PET-OMAD-S (machine-learned potential) run on rhombohedral GeTe finished: unit cell volume (hexagonal axes, Z = 3) = 156.5 Å³
DFT-PBEsol run on K6CSe (P-6m2, No. 187) finished: volume of the conventional unit cell = 270.9 Å³, number of formula units Z = 1
DFT-r2SCAN run on Zn2STe (P-4m2, No. 115) finished: unit cell volume (4 atoms) = 95.36 Å³
revPBE+D3(BJ) run on zinc-blende GaAs finished: volume of the unit cell (Z = 4) = 180.6 Å³
r2SCAN+rVV10 run on TiSnWO7 (P2_1, No. 4) finished: cell volume = 456.0 Å³, number of atoms in the cell = 40
DFT (LDA) run on Sn2SSe (P4/mmm, No. 123) finished: volume of the conventional unit cell = 97.87 Å³, number of formula units Z = 1
rVV10 run on gamma-H4NBr (P4/nmm) finished: volume of the unit cell = 133.0 Å³, number of formula units Z = 2
DFT-r2SCAN run on Ag3GaSiO5 (C2/c) finished: unit-cell volume (Z = 8) = 1106 Å³
DFT-HSE06 run on GeSn (Pmna, No. 53) finished: unit cell volume (8 atoms) = 229.4 Å³, volume per atom = 28.67 Å³
DFT-r2SCAN run on TaCoSi (Pnma, No. 62) finished: conventional cell volume (12 atoms) = 156.4 Å³
DFT-PBE run on D024 HfPd3 (P63/mmc) finished: unit cell volume (16 atoms) = 258.9 Å³, volume per atom = 16.18 Å³
OFR2 run on HfZr2SiO8 (I-42m, No. 121) finished: unit cell volume = 253.4 Å³, number of atoms in the cell = 24, volume per atom = 10.56 Å³
r2SCAN+D3(BJ)-ATM run on Y2CBr2 (R-3m, No. 166) finished: unit-cell volume (hexagonal axes, Z = 3) = 357.1 Å³
DFT-HSE06 run on Zr2Au2In (P4_2/mnm, No. 136) finished: volume of the conventional unit cell = 405.0 Å³, number of formula units Z = 4
DFT-r2SCAN run on Ba2InOsO6 (Fm-3m, No. 225) finished: volume of the conventional unit cell = 559.2 Å³, number of formula units Z = 4
PET-MAD-S 1.6+D3(BJ) (machine-learned potential) run on YInCl6 (C2) finished: unit cell volume = 452.4 Å³, number of atoms in the cell = 16
MACE-MPA-0 (machine-learned potential) run on La6Sn3O2 (I4/mmm, No. 139) finished: volume of the conventional unit cell (22 atoms) = 644.9 Å³, volume per atom = 29.31 Å³
DFT-r2SCAN run on MgZr3Ir2NiAl2 (Amm2, No. 38) finished: volume of the conventional unit cell = 310.4 Å³, number of formula units Z = 2
DFT-r2SCAN run on TiNi2Zn3 (P4/mmm, No. 123) finished: unit cell volume = 76.56 Å³, number of formula units Z = 1
PET-MAD-S 1.6 (machine-learned potential) run on Mg4Li3Ge (R-3m) finished: unit cell volume (hexagonal axes) = 457.9 Å³, number of formula units Z = 3, volume per atom = 19.08 Å³
r2SCAN+rVV10 run on LiMnP (P4/nmm, No. 129) finished: volume of the unit cell (6 atoms) = 83.16 Å³
PET-OMAD-S (machine-learned potential) run on L12 LaPd3 (Pm-3m, No. 221) finished: unit cell volume (4 atoms) = 70.39 Å³, volume per atom = 17.60 Å³
r2SCAN+rVV10 run on C26H30N4O9 (C2, No. 5) finished: unit cell volume (Z = 2) = 1241 Å³
SevenNet-l3i5+D3(BJ) (machine-learned potential) run on In4TeSeS2 (P3m1, No. 156) finished: conventional cell volume (8 atoms) = 237.4 Å³
PET-OMat-S+D3(BJ) (machine-learned potential) run on Xe (Im-3m, No. 229) finished: cell volume (2 atoms) = 127.5 Å³
GFN1-xTB (tight binding) run on Al2GaP2As (P3m1, No. 156) finished: cell volume V (6 atoms) = 131.7 Å³
PET-OMAD-S+D3(BJ) (machine-learned potential) run on Mg2Zn3S5 (Imm2, No. 44) finished: unit cell volume (20 atoms) = 398.0 Å³, volume per atom = 19.90 Å³
DFT-r2SCAN run on Na2LiO3 (Cm, No. 8) finished: unit cell volume (Z = 4) = 299.8 Å³
MS0 run on Hf2OsAl3 (P6_3/mmc, No. 194) finished: unit cell volume (Z = 2) = 198.1 Å³
r2SCAN+U run on TlNpTiCl6 (P-31c, No. 163) finished: unit cell volume (18 atoms) = 578.7 Å³
DFT-HSE06 run on VNi7 (Fm-3m, No. 225) (remark: doubtful) finished: unit cell volume = 366.6 Å³, number of formula units Z = 4
rVV10 run on 2H-WSe2 (P6_3/mmc, No. 194) finished: unit cell volume (Z = 2) = 129.1 Å³